Computed values

crystal  space group  system  theory  remark  result
LiLa2Ir4Ge3  P-4m2  -  r²SCAN  -  permittivity at 633 nm (ε1) 9.7; permittivity at 633 nm (ε2) 19
PtSn2 (110) on Zr2Si (001)  -  -  r²SCAN+rVV10  -  work of separation 2.88 J/m²; shortest distance across 2.72 Å; contact potential 0.39 eV
Ca2CoCu3Ge4  P-4m2  -  r²SCAN  -  resistivity times mean free path along worst axis 44.1 ×10⁻¹⁶ Ω m²
C12H12CdCl2N2  C2/c  -  r²SCAN+rVV10  -  bulk modulus 15 GPa
CuNb4Te2Se6  C2/m  -  r²SCAN+rVV10  -  states at the Fermi level 0.45 per eV per atom
CaZn2As2 (0001) on cubic HfO2 (111)  -  -  r²SCAN+rVV10  -  work of separation 0.54 J/m²; shortest distance across 2.04 Å; interface dipole 0.83 eV
CuGa2AsS2  I-4m2  electrons  HSE06+SOC  -  highest power factor over relaxation time (300 K) 1.5 ×10¹⁰ W/(m K² s); highest power factor over relaxation time (600 K) 4.2 ×10¹⁰ W/(m K² s); highest power factor over relaxation time (900 K) 13 ×10¹⁰ W/(m K² s)
(100)-oriented CaLa2O4 surface  Pnma  outermost layer a half-occupied layer of Ca, subsurface O, from the bulk band edges  HSE06  -  surface ionization energy 4.79 eV
LiBeN  P2_1/c  vacancy on the beryllium sublattice (VBe)  r²SCAN with HSE06 band edges  -  emission width at 300 K (electron capture at charge -1) 0.59 eV
HgPuO2(TeO3)2  C2/m  -  r²SCAN+rVV10  -  layer electron affinity 3.91 eV; layer thickness between outermost nuclei 4.76 Å; layer spacing in the crystal 5.84 Å; shortest contact between layers 2.95 Å
Bi4SnTe7  P-3m1  p-type conduction  r²SCAN+SOC  The undoped crystal's own electrons and holes change the coefficient by 10 μV/K or more up to 10¹⁹ per cm³ at 300 K, up to 10²⁰ at 600 K and up to 10²⁰ at 900 K, and the second set's often at heavier doping and lower temperature too. Those values, of which some even have their sign reversed, hang on the gap, and on giving electrons and holes the same relaxation time. r2SCAN usually makes a gap too narrow. HSE06 gives these bands a gap of 0.06 eV  Seebeck coefficient at 600 K (doping 1e+20 per cm³) 119 μV/K; Seebeck coefficient at 600 K (doping 1e+21 per cm³) 37 μV/K
C16H12N2O8  P-1  Cl on O's site, site 2i at 0.31 0.17 0.72  r²SCAN+rVV10 with HSE06 band edges  -  zero phonon line (electron capture at charge +1) 2.22 eV; relaxation energy (electron capture at charge +1) 0.25 eV; mean phonon energy (electron capture at charge +1) 113 meV; classical barrier to nonradiative capture (electron capture at charge +1) 3.81 eV; emission peak if radiative (electron capture at charge +1) 1.96 eV; emission width at 300 K (electron capture at charge +1) 0.40 eV
Hf3Ti2Zn3  Immm  -  r²SCAN  -  states at the Fermi level 0.51 per eV per atom
YAuZnIn  F-43m  -  HSE06  -  theoretical band gap 0.00 eV
Rb2K2CdSb2  R-3m  -  r²SCAN+rVV10  -  quadrupole coupling size (Sb) 218 MHz; highest NQR line (Sb) 65.3 MHz
Sb4O7  P-1  -  PBEsol  -  mean electron effective mass 0.88 electron masses